First-principles data

CaAlSiN$_3$ in P2$_1$, #4
functional: r²SCAN
maximum phonon frequency: 1025 cm⁻¹
highest longitudinal-optic mode frequency at the Brillouin zone centre: 1025 cm⁻¹
mean vibrational frequency: 494 cm⁻¹
Debye temperature from the mean phonon frequency: 948 K
width of the largest phonon bandgap: 45 cm⁻¹
zero-point vibrational energy: 91.9 meV per atom